Calculated properties

BaIr2As2 in I4/mmm by WC → density of states within about 0.2 eV of the Fermi energy 0.559 states/eV per atom
a-La0.9Nb0.1O1.6/GaN interface by r2SCAN with hybrid band edges (remark: a learned potential made the glass; this method failed a lab check: barrier for electrons) → conduction band offset (La0.9Nb0.1O1.6 relative to GaN) 1.679 eV
TaTiSi3C5 in Cm, +2% uniaxial strain along [001] by r²SCAN → unit cell dimension a 10.48 angstrom, unit cell dimension b 3.172 angstrom, lattice constant c 8.154 angstrom, crystallographic density Dx 5.264 g/cm^3, mean distance to the closest neighbouring atom 1.926 angstrom, minimum first-shell coordination distance d_min of Ta 2.067 angstrom
BaCrOsO6 in P312 by r²SCAN → splitting between the top valence band and the next same-spin band 0.30 eV
HfNbS4 in C2/m by r2SCAN+rVV10 → imaginary part of the dielectric constant due to interband transitions at 3 eV 5.7, imaginary part of the dielectric constant due to interband transitions at 5 eV 8.6
LiCeGe2 in Pnma by r²SCAN → main component Vzz of the EFG tensor at Li -0.03 ×10²¹ V/m²
KNaGdTaO5 in P4/nmm, neutral vacant O site, site 8j at 0.02 0.02 0.67, O-rich by r²SCAN → unrelaxed formation energy E_f 6.46 eV, change in total magnetization 0.0 Bohr magnetons
ceria (CeO2) in Fm-3m by r²SCAN → formation energy per atom -3.72 eV per atom [measured: formation enthalpy = -1088.7 kJ/mol (298 K)]
CaAl4S7 in Pmn21, interstitial S by r2SCAN with HSE06 band edges (remark: further charges may be stable) → ZPL (h⁺ capture at q = -2) 2.34 eV, relaxation energy for hole capture in charge state -2 0.64 eV, avg. phonon energy (h⁺ capture at q = -2) 28 meV, lower limit of the Huang-Rhys parameter for hole capture at q = -2 22.7, classical activation barrier to radiationless hole capture at a centre of charge -2 1.12 eV, PL peak position for radiative hole capture by the -2 charge state 1.69 eV
Rb2WBr2Cl4 in I4/mmm by r2SCAN+U+rVV10 → VBM-referenced center of mass of the occupied Cl 3p partial DOS -2.57 eV
NiRh in C2 by r²SCAN → spontaneous magnetization 0.76 T, DOS spin polarization at EF -16 %
Ti4WC4N in P63/mmc by r²SCAN → elastic shear modulus 215 GPa, Young modulus 520 GPa
Ba2MgB6O12 in R-3, Cr substituting for Mg, in the growth that favours it most by r2SCAN with HSE06 band edges (remark: further charges may be stable) → defect formation energy at mid-gap -0.13 eV
rutile (titania), Br substituting for O, 12.5% Br by HISS (remark: doubtful) → calculated maximum gap around the Fermi energy 1.667 eV [measured: undoped TiO2 (rutile, P42/mnm): band gap = 3.02 eV]
BaY2TiN4 in Cmcm by r²SCAN → bulk modulus divided by modulus of rigidity 1.82, longitudinal wave velocity 6.46 km s⁻¹, transverse sound velocity 3.63 km s⁻¹, Debye sound velocity vD 4.04 km s⁻¹, Debye temperature θD 478 K, κL,min 1.2 W m⁻¹ K⁻¹
ZnMnO3 in R3c by r²SCAN → incompressibility 221 GPa